Simulation summary

Task: estimate the r2SCAN+rVV10 result for La4SeS3 in Cmmm.
Answer: bulk modulus 84 GPa

Task: estimate the DFT-r2SCAN result for monoclinic Ga2Zn4Zr3 in C2/m.
Answer: bulk modulus 120 GPa

Q: What does MACE-MPA-0 (machine-learned potential) give for rhombohedral AlZr6C in R-3?
A: The bulk modulus is 94 GPa.

Q: What does DFT-r2SCAN give for Mg3PdO2(BO3)2 in C2/m?
A: The bulk modulus is 152 GPa.

Task: estimate the DFT-r2SCAN result for tetragonal ZnPt4Pd4 in I4/mmm.
Answer: bulk modulus 216 GPa

Task: estimate the DFT-r2SCAN result for Fe4Zn5 in I4/mmm.
Answer: bulk modulus 126 GPa

Q: What does DFT-r2SCAN give for SrPt2Cu3 in P6/mmm?
A: The bulk modulus is 123 GPa.

Task: estimate the r2SCAN+rVV10 result for tetragonal Ge5AsTe4 in I4/mmm.
Answer: bulk modulus 48 GPa